compound	symmetry	method	remark	result
NiCu2SiS4	I-42m	r²SCAN	not the ground state	cell volume (16 atoms) 276.5 Å³; volume per atom 17.28 Å³
In2Ge2O7	Fd-3m	HSE	-	unit cell volume 917.8 Å³; number of formula units Z 8; volume per atom 10.43 Å³
In4Sc4Y5	I4/m	MACE-MPA-0 (machine-learned potential)	-	cell volume V (Z = 2) 708.0 Å³
AlCa3	Fm-3m	revTPSS	-	unit cell volume 494.4 Å³; number of formula units Z 4
Mg2SeI2	P-3m1	DFT-LDA	-	unit-cell volume 133.7 Å³; number of formula units Z 1
Al2In3P5	R3m	GGA-PBE	-	unit cell volume (hexagonal axes, 30 atoms) 722.2 Å³
beta-quartz SiO2	-	GGA-PBEsol	-	cell volume V (Z = 3) 126.2 Å³
In3N2As	P3m1	DFT-LDA	-	unit cell volume 110.8 Å³; number of formula units Z 1
Ru2V	Immm	vdW-DF3-opt1	-	unit-cell volume 80.59 Å³; number of formula units Z 2
GeSi7	R3	GGA-PBEsol	-	volume of the unit cell (hexagonal axes) 441.0 Å³; number of formula units Z 3
1T-SnSe2	P-3m1	PET-OMat-S+D3(BJ) (machine-learned potential)	-	unit cell volume 77.15 Å³; number of atoms in the cell 3
SnCuNaGeTe3	P63mc	HSEsol	-	volume of the unit cell (Z = 2) 377.6 Å³